## NaInS2 [R-3m]
HSE06 hybrid DFT results
theoretical Eg: 2.8 eV
experiment: band gap 2.3 eV

## Pb5Ta4O15 [R-3m]
HSE06 hybrid DFT results
theoretical Eg: 3.4 eV

## Ti2O3(C2O4) [C2/m]
r²SCAN+rVV10 results
theoretical Eg: 2.6 eV

## ScGaN2 [P3m1]
WC results
theoretical Eg: 2.2 eV

## tungstenite (WS2) [No. 194]
GFN1-xTB (tight binding) results
remark: doubtful: it relaxed to a cell whose proportions differ from the given one's by over 8%
theoretical Eg: 1.8 eV
experiment: band gap 1.35 eV (2H, single crystal, 300 K, indirect, optical absorption)

## Bi2Sn2Te5 [P3m1]
HSE06 hybrid DFT results
theoretical Eg: 0.1 eV

## Hf2SrBaO6 [No. 123]
GW (G₀W₀@PBE) results
theoretical Eg: 5.1 eV

## ordered In0.5Al0.5P [No. 156], -4.5% biaxial strain in the (0001) plane
GW (G₀W₀@PBE) results
theoretical Eg: 1.6 eV
experiment: In0.5Al0.5P (alloy, F-43m): smallest direct gap 2.61 eV (film, 6e+17 carriers per cm³, p-type cladding layer in laser structure, photoreflectance)